formula	symmetry	functional	result
Rb8Au2O3	No. 12	r2SCAN+rVV10	electron mass (at 8° from a) 0.35 m_e; electron mass (along b) 0.66 m_e; electron mass (at 8° from the normal to the ab plane) 0.67 m_e
CdTeAt	No. 12	r2SCAN+rVV10	electron mass (at 8° from [101]) 0.12 m_e; electron mass (at 20° from [10−1]) 0.33 m_e; electron mass (along b) 0.38 m_e
BaFeSi4O10	No. 129	r2SCAN+U	electron mass (in the ab plane) 0.51 m_e; electron mass (along c) 0.59 m_e
SrGaF5	No. 15	r²SCAN	electron mass (at 5° from c) 0.57 m_e; electron mass (at 5° from the normal to the bc plane) 0.58 m_e; electron mass (along b) 0.61 m_e
PdSn(BO3)2	No. 2	r²SCAN	electron mass (at 11° from [111]) 1.5 m_e; electron mass (at 17° from [01−1]) 2.1 m_e; electron mass (at 27° from [1−10]) 8.9 m_e
Cd4TeSe3	R3m	r2SCAN+rVV10	electron mass (in the ab plane) 0.096 m_e; electron mass (along c) 0.10 m_e
SrV2O6	C2/m	r²SCAN	electron mass (along b) 1.5 m_e; electron mass (at 5° from [101]) 3.2 m_e; electron mass (at 19° from [10−1]) 39 m_e
CsRbPbF6	No. 149	r²SCAN	electron mass (in the ab plane) 1.5 m_e; electron mass (along c) 1.5 m_e
CuGeF6	P-1	r²SCAN	electron mass (along a) 9.0 m_e
RbAgB2Cl8	No. 148	r2SCAN+rVV10	electron mass (in the ab plane) 1.1 m_e; electron mass (along c) 1.4 m_e
RbKLi2Se2	No. 99	r2SCAN+rVV10	electron mass (in the ab plane) 0.33 m_e; electron mass (along c) 0.27 m_e
CdHfCl6	P-31c	r2SCAN+rVV10	electron mass (in the ab plane) 2.4 m_e
CH5ClNO3PZn	No. 14	r2SCAN+rVV10	electron mass (at 28° from [101]) 0.55 m_e; electron mass (along b) 0.56 m_e; electron mass (at 3° from [10−1]) 1.2 m_e
KGe2Cl5	I4/mcm	r2SCAN+rVV10	electron mass (in the ab plane) 0.31 m_e
RbInPo2	No. 140	r2SCAN+rVV10	electron mass (in the ab plane) 0.28 m_e; electron mass (along c) 0.24 m_e
In2TeS4	I4/m	r2SCAN+rVV10	electron mass (in the ab plane) 0.33 m_e; electron mass (along c) 0.31 m_e